DFT results

AlGe3LaO9 (No. 148) / DFT (r2SCAN) / high-frequency dielectric constant ε∞ (r2SCAN): 3.65
C3InLuN6 (No. 161) / DFT (r2SCAN) / density: 4.217 g/cc / average nearest-neighbor distance: 1.409 angstrom / a-axis lattice constant: 6.190 angstrom / length of lattice vector c: 29.18 angstrom / mean separation ⟨d⟩ between lutetium and its 6 closest neighbors: 2.296 angstrom / mean separation ⟨d⟩ between indium and its 6 closest neighbors: 2.251 angstrom
N2Sr2Zn (No. 139), antisite zinc on the nitrogen sublattice (Zn_N), in the growth environment that most promotes this defect / r²SCAN with HSE06 band edges / defect formation energy at mid-gap: 2.04 eV
La2Pd3CuZn4 (P-4m2) / DFT (r2SCAN) / unscreened plasma frequency: 4.68 eV / Fermi velocity vF (rms): 5.46 ×10⁵ m/s / ρλ: 13.1 ×10⁻¹⁶ Ω m² / lowest free-carrier plasma energy: 3.89 eV / max. plasma freq.: 5.03 eV / ρλ along the most favorable axis: 11.2 ×10⁻¹⁶ Ω m²
ordered K0.5Na0.5Au2 (No. 216), wavelength: 633, thickness: 10 / DFT (r2SCAN) / plasma energy (minimum over polarisation directions): 5.18 eV / middle principal plasma frequency normalised by the highest: 1 / reflectivity at 633 nm: 74 % / localised surface plasmon Q factor (−ε1/ε2) for 633 nm light: 1.75 / L* value: 76 / a* (+ red, − green): 22
chalcopyrite AgInSe2 (No. 122) / PET-OMat-S (machine-learned potential) / lowest zone-center optical phonon frequency (negative if imaginary): 28.47 cm-1
BaO3Ti (No. 6), neutral barium vacancy defect (Vac_Ba), 30-atom supercell / DFT (r2SCAN) / average nearest-neighbor outward relaxation at the defect site: 0.041 angstrom / largest displacement of a host atom: 0.109 angstrom
C13H10O4 (No. 2) / r²SCAN+rVV10 shifted to the HSE06 gap / long-wavelength index of refraction: 1.92 / high-frequency dielectric constant ε∞: 3.69 / RI at 589 nm: 2.09 / Δn (long-wavelength limit): 0.827 / birefringence at 589 nm: 1.160 / optical absorption edge at 1 μm⁻¹ (direct transitions only): 2.92 eV
CsTlCl3 (I4/m) / r²SCAN+rVV10 shifted to the HSE06 gap / calculated absorption edge offset above Eg: 0.58 eV / optical absorption edge at 10 μm⁻¹ (direct transitions only): 2.38 eV / absorption coefficient at 589 nm from direct transitions: 0.00 per μm / ideal solar cell efficiency for a 0.5 μm thick absorber with direct absorption only: 10.5 %
GeNiSiY (No. 63) / DFT (r2SCAN) / elastic constant C44: 77.7 GPa / elastic constant C55: 62.2 GPa / elastic constant C66: 57.8 GPa
F3Ir (No. 167) / r²SCAN shifted to the HSE06 gap / optical absorption edge at 1 μm⁻¹ (direct transitions only): 3.42 eV / calculated absorption edge offset above Eg: 0.19 eV / optical absorption edge at 10 μm⁻¹ (direct transitions only): 3.55 eV / absorption coefficient at 589 nm from direct transitions: 0.00 per μm / ideal solar cell efficiency for a 0.5 μm thick absorber with direct absorption only: 1.6 %
Ba2CdP2 (No. 36) / hybrid DFT (HSE06) / calculated minimum vertical gap between the valence and conduction bands: 1.40 eV / calculated SOC-corrected band gap: 1.40 eV
HfTe2 (No. 164) / vdW-DF3-opt2 / ΔEf: -0.81 eV atom⁻¹
CdPb4STe4 (No. 166), at 8 gigapascals / CAM-B3LYP / calculated E_gap: 2.62 eV
N6Zn (No. 14), nitrogen vacancy defect (Vac_N), on the 4e position, fractional coordinates 0.41, 0.57, 0.82 / r²SCAN+rVV10 with HSE06 band edges / ZPL for capture of a valence-band hole (initial charge state 0): 3.29 eV / E_rel (h⁺ capture at q = 0): 1.77 eV / avg. phonon energy (h⁺ capture at q = 0): 88 meV / classical barrier height Eb for nonradiative h⁺ capture at q = 0: 0.32 eV / Eem (radiative h⁺ capture, initial charge 0): 1.52 eV / PL band width W(300 K) for hole capture by the 0 state: 0.96 eV
RbSmO2 (R-3m) / hybrid DFT (HSE06) (remark: 4f levels left out) / calculated E_gap: 4.93 eV
P4/n SrBr2(100) on Cccm SrGa2Te4(110) / r²SCAN+rVV10 / ideal work of separation: 0.54 J/m^2 / shortest film–substrate distance: 2.49 angstrom / interface dipole: -0.21 eV
Ca2SSe2Sr (No. 71) / PET-MAD-S 1.6 (machine-learned potential) / lowest zone-center optical phonon frequency (negative if imaginary): 107.6 cm-1
BrCaPYb (No. 160) / r²SCAN+rVV10 / normalized first moment of the occupied Br 4p projected density of states about EF: -6.34 eV
Li2Mn3PuS6 (No. 12) / DFT (r2SCAN) / ΔEf: -1.40 eV atom⁻¹
Ag4Sc2Zn5 (No. 69) / DFT (r2SCAN) / density: 7.10 g/cc
LaMgP2Pd5 (No. 123) / DFT (r2SCAN) / g(EF): 0.22 per eV per atom
RuPdAs (P4/nmm) / HISS / electronic density of states near the Fermi level (within about 0.2 eV): 0.719 states/eV per atom
NNbO3Zr (No. 4) / hybrid DFT (HSE06) / calculated E_gap: 3.77 eV
Zr3Co8Al (R3m), (11-26) surface / DFT (r2SCAN) / surface formation energy: 2.32 J/m^2
Bi3ClO4 (No. 15), free holes / r²SCAN + SOC / (PF/τ)_max (300 K): 7.5 ×10¹⁰ W/(m K² s) / (PF/τ)_max (600 K): 13 ×10¹⁰ W/(m K² s) / (PF/τ)_max (900 K): 15 ×10¹⁰ W/(m K² s)
Pd3Zn2 (Cmmm) / DFT (r2SCAN) / magnetic moment per atom: 0.00 μB per atom
Ba2NiO6W (No. 225), temperature: 300, mass of: W, mass: 58.7 / Boltzmann equation in r²SCAN+U, with W's mass set to 58.7 (remark: without scattering by spins) / average lattice thermal conductivity at room temperature (BTE, r2SCAN+U) with the atomic mass of one element changed: 5.91 W/m·K / maximum directional κ_lat at room temperature from the phonon BTE with r²SCAN+U force constants and an artificial mass for one element: 5.91 W/m·K / lowest directional κL at room temperature (r2SCAN+U, phonon BTE, one element's mass altered): 5.91 W/m·K / r²SCAN+U Boltzmann-transport phonon thermal conductivity anisotropy factor (maximum/minimum) at room temperature with one element's atomic mass altered: 1.00 / directionally averaged lattice thermal conductivity of the isotopically pure crystal at room temperature from the Boltzmann transport equation using r²SCAN+U, with an altered atomic mass for one element: 5.97 W/m·K / r²SCAN+U phonon BTE thermal conductivity in the a direction at room temperature with a modified mass for one atomic species: 5.91 W/m·K
AsNbO5 (No. 85), praseodymium at the niobium position (Pr_Nb) / r²SCAN with HSE06 band edges / luminescence band width at room temperature for capture of an electron by the defect with charge -1: 0.79 eV
defect chalcopyrite Ga2Se4Zn / Kwant, on bands from HSE06 with spin-orbit coupling / forward-bias peak tunneling current: 1 log₁₀ of A/cm² / zero-bias specific tunnel resistance: -2.53 log₁₀ of Ω cm² / tunneling current density at 0.3 V reverse bias: 2.7 log₁₀ of A/cm²
ordered Sc0.6Al0.4N (No. 166), +2% (0001) biaxial strain / CHGNet 0.3.0+D3(BJ) (machine-learned potential) / lowest zone-center optical phonon frequency (negative if imaginary): 101.0 cm-1
Ba2O8P2Zn (No. 12) / hybrid DFT (HSE06) / calculated E_gap: 5.43 eV